LaY2Rh2 in Cmcm, orthorhombic
functional: r2SCAN
nearest-neighbour La–Rh distance: 2.80 Å
nearest-neighbour Y–Rh distance: 2.81 Å

KGaI4 in P21/c, monoclinic
functional: r²SCAN+rVV10
nearest-neighbour Ga–I distance: 2.56 Å
nearest-neighbour K–I distance: 3.51 Å

Ti4MoCu3 in P4/mmm, tetragonal
functional: r2SCAN
nearest-neighbour Ti–Cu distance: 2.66 Å
nearest-neighbour Ti–Mo distance: 2.67 Å

V4Mo3Al in P4/mmm, tetragonal
functional: r2SCAN
nearest-neighbour V–Mo distance: 2.62 Å
nearest-neighbour V–Al distance: 2.68 Å

Y3Ru in Cmcm, orthorhombic
functional: r2SCAN
nearest-neighbour Y–Ru distance: 2.77 Å

C30H24CdN4O8 in P-1, triclinic
functional: r²SCAN+rVV10
nearest-neighbour H–O distance: 0.99 Å
nearest-neighbour N–H distance: 1.03 Å
nearest-neighbour H–C distance: 1.08 Å
nearest-neighbour C–O distance: 1.25 Å
nearest-neighbour N–C distance: 1.34 Å
nearest-neighbour C–C distance: 1.36 Å

C7H5FO2 in P21/c, monoclinic
functional: r²SCAN+rVV10
nearest-neighbour H–O distance: 1.02 Å
nearest-neighbour C–H distance: 1.08 Å
nearest-neighbour C–O distance: 1.23 Å
nearest-neighbour C–F distance: 1.35 Å
nearest-neighbour C–C distance: 1.38 Å

C20H14 in P21, monoclinic
functional: r²SCAN+rVV10
nearest-neighbour C–H distance: 1.07 Å
nearest-neighbour C–C distance: 1.21 Å

BaCaZn in I4mm, tetragonal
functional: r2SCAN
nearest-neighbour Ca–Zn distance: 3.18 Å
nearest-neighbour Ba–Zn distance: 3.49 Å

EuGdRuH6 in F-43m, cubic
functional: r2SCAN
nearest-neighbour Ru–H distance: 1.73 Å
nearest-neighbour Eu–H distance: 2.58 Å
nearest-neighbour Gd–H distance: 2.58 Å

CuMnOSe in P4/nmm
functional: r2SCAN
nearest-neighbour Cu–O distance: 1.92 Å
nearest-neighbour Mn–Se distance: 2.61 Å

Li2RuO3 in C2/c, monoclinic
functional: r2SCAN
nearest-neighbour Ru–O distance: 1.96 Å
nearest-neighbour Li–O distance: 1.99 Å

C12H24Ca2N6NiO24 in P-1, triclinic
functional: r²SCAN+U+rVV10
nearest-neighbour O–H distance: 0.97 Å
nearest-neighbour C–H distance: 1.08 Å
nearest-neighbour O–N distance: 1.23 Å
nearest-neighbour C–O distance: 1.26 Å
nearest-neighbour C–N distance: 1.33 Å
nearest-neighbour Ni–N distance: 2.03 Å

BaYAgTe3 in P21/m, monoclinic
functional: r²SCAN+rVV10
nearest-neighbour Ag–Te distance: 2.84 Å
nearest-neighbour Y–Te distance: 3.05 Å
nearest-neighbour Ba–Te distance: 3.47 Å

Cu6TaNbTe8 in P-4m2, tetragonal
functional: r²SCAN+rVV10
nearest-neighbour Cu–Te distance: 2.59 Å
nearest-neighbour Nb–Te distance: 2.65 Å
nearest-neighbour Ta–Te distance: 2.65 Å

Cs7Cu6F19 in P21/c, monoclinic
functional: r²SCAN+U
nearest-neighbour Cu–F distance: 1.87 Å
nearest-neighbour Cs–F distance: 2.97 Å

Ga2UBr6 in P21/c
functional: r²SCAN+U
nearest-neighbour U–Br distance: 2.77 Å
nearest-neighbour Ga–Br distance: 2.98 Å

Mg3Ni4Ga2 in C2/m, monoclinic
functional: r2SCAN
nearest-neighbour Ni–Ga distance: 2.34 Å
nearest-neighbour Mg–Ni distance: 2.61 Å

Mg6Au5Sn in Immm, orthorhombic
functional: r2SCAN
nearest-neighbour Mg–Au distance: 2.79 Å
nearest-neighbour Mg–Sn distance: 2.97 Å

CsLiZrBr6 in P-31c, trigonal
functional: r²SCAN+rVV10
nearest-neighbour Zr–Br distance: 2.63 Å
nearest-neighbour Li–Br distance: 2.71 Å
nearest-neighbour Cs–Br distance: 3.56 Å

TaWSe4 in P-6m2, hexagonal
functional: r²SCAN+rVV10
nearest-neighbour W–Se distance: 2.55 Å
nearest-neighbour Ta–Se distance: 2.58 Å

Ba4ZnNb3O12 in Im-3m, cubic
functional: r2SCAN
nearest-neighbour Nb–O distance: 1.96 Å
nearest-neighbour Zn–O distance: 2.14 Å
nearest-neighbour Ba–O distance: 2.90 Å

InMo3Te3 in P63/m, hexagonal
functional: r²SCAN+rVV10
nearest-neighbour Mo–Mo distance: 2.63 Å
nearest-neighbour Mo–Te distance: 2.82 Å
nearest-neighbour In–Te distance: 3.51 Å

In5Bi in Cmmm, orthorhombic
functional: r2SCAN
nearest-neighbour In–In distance: 3.27 Å
nearest-neighbour In–Bi distance: 3.32 Å